When Rb2LiCuTe2 in P-4m2 is calculated with PBE, the unit cell volume is 187.5 Å³ and the number of formula units Z is 1. When BaSrRu2O6 in Imm2, no. 44 is calculated with SevenNet-0 (machine-learned potential), the cell volume is 260.9 Å³, the number of formula units Z is 2 and the volume per atom is 13.05 Å³. When ordered Mg0.5Zn0.5Se in P3m1, no. 156 is calculated with PET-MAD-S 1.6 (machine-learned potential), the conventional cell volume is 98.20 Å³ and the number of atoms in the cell is 4. We ran MACE-MPA-0 (machine-learned potential) on Be2ZnS2Se in Cmc2_1, no. 36 and found that its volume of the unit cell is 414.0 Å³, its number of atoms in the cell is 24 and its volume per atom is 17.25 Å³.